Simulation summary

Ca1 Ga2 Se4 (I422) / r²SCAN / calculated density 4.631 g/cc / ⟨d$_{NN}$⟩ 2.530 Å / cell length a 7.556 Å / c-axis lattice parameter 6.224 Å / average nearest-neighbor distance at the 4-coordinate Ga site 2.418 Å; vs observed: Ca1 Ga2 Se4 (BaIn2Se4 type, Fddd): density 4.68 g/cm³ (directly measured density)
glassy Te$_{37}$Se$_{35}$Ge$_{28}$ / r²SCAN+rVV10 (remark: a learned potential made the glass) / mass density (ρ) 4.826 g/cc / Young modulus 17.742 GPa / mean number of nearest neighbours 2.587 / mean nearest-neighbour bond distance 2.522 Å / formation energy relative to the pure elements -0.069 eV per atom
C10H8Cl2AgI2N2 (P-1) / r²SCAN+D3(BJ) / calculated density 2.858 g/cc / ⟨d$_{NN}$⟩ 1.365 Å / cell length a 4.035 Å / cell parameter along the b axis 8.426 Å / c-axis lattice parameter 10.22 Å / average nearest-neighbor distance at the 2-coordinate Ag site 2.186 Å
Bi1 S3 Sc1 (Pnma) / r²SCAN / calculated density 5.16 g/cc / signed distance to the hull of all other phases (positive above) 26 meV atom⁻¹ / cohesion energy 4.32 eV per atom
Ca2 F5 H1 O1 Sr1 (R$\bar{3}$m) / r²SCAN / calculated density 3.41 g/cc / signed distance to the hull of all other phases (positive above) 22 meV atom⁻¹ / cohesion energy 5.20 eV per atom
Ni1 O5 Sr1 Y2 (Pna2$_{1}$) / r²SCAN+U / calculated density 5.63 g/cc / signed distance to the hull of all other phases (positive above) 34 meV atom⁻¹
As2 Cu2 Ge3 Te2 (Pc) / r²SCAN+rVV10 / calculated density 5.83 g/cc / signed distance to the hull of all other phases (positive above) 49 meV atom⁻¹ / cohesion energy 3.54 eV per atom / Fermi-level density of states 0.15 per eV per atom
As3 Ge1 In1 Zn1 (Cm) / r²SCAN / calculated density 5.39 g/cc / signed distance to the hull of all other phases (positive above) 26 meV atom⁻¹ / cohesion energy 2.97 eV per atom / Fermi-level density of states 0.00 per eV per atom
As1 Ga2 Y5 (I4/mcm) / r²SCAN / calculated density 5.45 g/cc
Al3 Ti1 Zr2 (P6$_{3}$/mmc) / r²SCAN / calculated density 4.67 g/cc
C5 Cr1 Sn4 (P3m1) / r²SCAN / calculated density 6.425 g/cc / ⟨d$_{NN}$⟩ 2.113 Å / cell length a 3.508 Å / c-axis lattice parameter 14.23 Å / average nearest-neighbor distance at the 4-coordinate Cr site 2.053 Å
HfZrFe4 (F-43m) / r²SCAN / calculated density 9.29 g/cc / signed distance to the hull of all other phases (positive above) 3 meV atom⁻¹ / cohesion energy 5.34 eV per atom / Fermi-level density of states 0.55 per eV per atom
Al1 C1 N1 Si1 (Pmn2$_{1}$) / optB86b-vdW / calculated density 3.20 g/cc / signed distance to the hull of all other phases (positive above) 52 meV atom⁻¹
Au4 Cu9 Sr1 (I4/mcm) / r²SCAN / calculated density 11.14 g/cc / signed distance to the hull of all other phases (positive above) 36 meV atom⁻¹ / cohesion energy 3.77 eV per atom / Fermi-level density of states 0.29 per eV per atom
Ag1 Na1 Te1 (F$\bar{4}$3m), no spin / r²SCAN+rVV10 / calculated density 5.37 g/cc / cohesion energy 2.82 eV per atom
Sc2Pd6Al (R-3m) / r²SCAN / calculated density 8.35 g/cc